Computed values

crystal; space group; method; B0 [GPa]
Sr2CaF6; Immm; r2SCAN; 79
Mg8IrAu2; C2/m; r2SCAN; 65